According to r2SCAN, a strontium-on-hafnium substitution neighboring a sulfur-on-oxygen substitution (Sr$_\text{Hf}$–S$_\text{O}$) in monoclinic HfO$_{2}$ has a complex binding energy (positive means attraction) for S$_\text{O}^{+4}$ + Sr$_\text{Hf}^{-2}$ -> (S$_\text{O}$-Sr$_\text{Hf}$)$^{+2}$ of 2.89 eV, a complex binding energy (positive means attraction) for S$_\text{O}^{+2}$ + Sr$_\text{Hf}^{-2}$ -> (S$_\text{O}$-Sr$_\text{Hf}$)$^{0}$ of 1.68 eV and a complex binding energy (positive means attraction) for S$_\text{O}^{0}$ + Sr$_\text{Hf}^{-2}$ -> (S$_\text{O}$-Sr$_\text{Hf}$)$^{-2}$ of 0.49 eV. According to PBE0, interstitial hydrogen neighboring a magnesium-on-silicon substitution (H$_\text{i}$–Mg$_\text{Si}$) in quartz (O$_{2}$Si) (#154) has a complex binding energy (positive means attraction) for Mg$_\text{Si}^{-1}$ + H$_\text{i}^{+1}$ -> (Mg$_\text{Si}$-H$_\text{i}$)$^{0}$ of 2.41 eV and a complex binding energy (positive means attraction) for Mg$_\text{Si}^{-2}$ + H$_\text{i}^{+1}$ -> (Mg$_\text{Si}$-H$_\text{i}$)$^{-1}$ of 3.50 eV.